DFT results

Q: What does r²SCAN give for RuTa3S6 (P6_322)?
A: The ρλ product along the least favorable axis is 53.8 ×10⁻¹⁶ Ω m².

Q: What does PBEsol+DMFT at 600 K with a fixed double counting, paramagnetic give for CoPdGe (Cmcm) (double counting: fixed, bands: pbesol, kelvin: 600)?
A: The calculated paramagnetic-phase band gap from dynamical mean-field theory is 0.0 eV, the DMFT mass enhancement is 2.24, the coefficient of the T-linear electronic heat capacity per formula unit in DMFT is 21.4 mJ/(mol K²), the DMFT long-time local moment along one axis in the paramagnetic state, maximum over sites is 0.69 Bohr magnetons and the largest instantaneous local magnetic moment along one axis from DMFT is 1.51 Bohr magnetons.

Q: What does r²SCAN give for TlCoUS3 (Cmcm) (at 300 K)?
A: The median phonon group velocity (heat-carrying modes, κ_max direction) is 1.7 km s⁻¹ and the κ-weighted median phonon lifetime for transport along the most conductive direction is 4.3 ps.

Task: estimate the r²SCAN result for VRh3 (Pm-3m).
Answer: maximum phonon energy 35 meV

Task: estimate the r²SCAN result for Zn2GeSiN4 (I-4).
Answer: largest longitudinal piezoelectric stress constant 0.47 C/m2, maximum longitudinal piezoelectric coefficient d33* 1.5 pC/N, max. piezo charge constant d (shear mode) 2.7 pC/N, hydrostatic piezoelectric strain coefficient (magnitude) 0.0 pC/N, longitudinal piezoelectric g constant maximised over direction 17.0 mV m/N and max. coupling kt² 0.6 %

Task: estimate the r²SCAN result for Sr2PtCu3As4 (P-4m2).
Answer: hyperbolic window width 0.00 eV and average interband ε₂ between 800 and 2500 nm 30

Task: estimate the r2SCAN+rVV10 result for the Ba (110)/Nb2O5 (111) interface.
Answer: separation between the metal and substrate slabs 0.56 Å

Q: What does r²SCAN give for Pd12Zn3As (P4/mmm)?
A: The ε″ (interband, 3 eV) is 12 and the ε″ (interband, 5 eV) is 5.8.

Q: What does r²SCAN give for SrLaAgSi3 (Fmmm)?
A: The ΔEf is -0.6 eV/atom.

Task: estimate the r²SCAN result for Sr2RhRuO6 (R-3).
Answer: electron effective mass mn* (density of states) 0.94 m₀, NC (300 K) 2.3e+19 cm⁻³, energy separation to the next conduction band of the same spin 0.25 eV, separation between the spin-up and spin-down conduction band minima 0.46 eV, effective mass (holes) 2.0 m₀ and mh* (DOS) 1.4 m₀

Q: What does r²SCAN give for ScMg2CSb (P4/mmm)?
A: The shortest Mg–C distance is 2.20 Å, the shortest Sc–C distance is 2.29 Å and the shortest Sc–Sb distance is 3.11 Å.

Q: What does r2SCAN+rVV10 give for Rb3PbPu3S8 (R-3m)?
A: The Pu-projected spin moment magnitude from a calculation with spin-orbit coupling is 4.08 Bohr magnetons and the total spin mag. moment incl. SO coupling is 12.54 μB per formula unit.

Q: What does r²SCAN give for CaGdGa3O7 (Cmm2)?
A: The hull distance is 44 meV/atom, the cohesive energy of the solid is 5.51 eV/atom and the D_calc is 5.36 g/cm3.

Task: estimate the r²SCAN result for hexagonal gallium nitride (uniaxially strained by -2.4% along [1-100]).
Answer: elastic strain energy 6.307 meV/atom and σ (uniaxial, tension positive) -7.284 GPa

Task: estimate the LDA result for Zn_Al (next to 1 In and 3 Se) in InGa2AlSe4 (P3m1) (1/6 substitution) (remark: doubtful).
Answer: cell spin magnetic moment 0.000 Bohr magnetons and maximum site-projected spin moment 0.000 Bohr magnetons

Task: estimate the r²SCAN result for PtSnTe (Pca2_1).
Answer: incompressibility 106 GPa

Task: estimate the r2SCAN+rVV10 with HSE06 band edges result for F-43m BP(111)B on P63mc ZnO(0001)A.
Answer: valence band offset of BP with respect to ZnO 2.27 eV and conduction band offset of BP with respect to ZnO 1.70 eV

Q: What does r²SCAN give for Mn2Fe3Ni3 (Pmm2)?
A: The net magnetic moment μ is 2.4 Bohr magnetons per atom.

Task: estimate the r²SCAN result for Pd3Al7 (Im-3m).
Answer: ΔEf -0.6 eV/atom

Task: estimate the r²SCAN result for a (110)-oriented surface of La3Ni3Si7 (Amm2) (NSP calculation).
Answer: work function 3.7 eV

Task: estimate the phonons at Γ and the response to a field (r2SCAN+rVV10) result for BaTeS3 (Pnma).
Answer: static dielectric constant used in AMSET 13.2 and effective POP energy 20 meV

Task: estimate the r2SCAN+rVV10 with HSE06 band edges result for Si_Al in MgInAlTe4 (I-4) (defect formation energy minimized over growth conditions).
Answer: ΔEf(q = +1) with the Fermi energy at the VBM -0.38 eV and ΔEf(q = -1) with the Fermi energy at the VBM 3.22 eV

Q: What does HSE06 give for Ba4SrPbN2Bi2 (Cmmm)?
A: The calculated electronic band gap is 0.5 eV.

Q: What does r2SCAN+rVV10 give for Cs2NpBr6 (Fm-3m)?
A: The Np-projected spin moment magnitude from a calculation with spin-orbit coupling is 2.82 Bohr magnetons.